[G₀W₀@r²SCAN] LiZn2GaSe4 (space group No. 121), atoms: as cut: calculated band gap by G0W0 = 3.25 eV